Calculated properties

When LiV4OF11 (P1) is calculated with r2SCAN+U shifted to the HSE06 gap, the n(0) is 1.77, the high-frequency dielectric constant is 3.13, the n(589 nm) is 2.03, the birefringence in the long-wavelength limit is 0.377, the double refraction for 589 nm light is 0.633 and the direct absorption onset at α = 1 μm⁻¹ is 2.21 eV. When Cs6ICl5 (C2/m) is calculated with r2SCAN+rVV10 shifted to the HSE06 gap, the n(0) is 1.61, the high-frequency dielectric constant is 2.59, the n(589 nm) is 1.63, the birefringence in the long-wavelength limit is 0.001, the double refraction for 589 nm light is 0.001 and the Abbe no. is 40.